First-principles data

| compound | method | remark | Allen-Feldman thermal conductivity at room temperature [W m-1 K-1] | heat diffusivity at room temperature [mm²/s] |
|---|---|---|---|---|
| non-crystalline C$_{70}$Si$_{30}$ (density 2.154 g/cm³) | r²SCAN+rVV10 | a learned potential made the glass; this method failed its lab check; its conductivities tend to be low | 0.988 | 0.595 |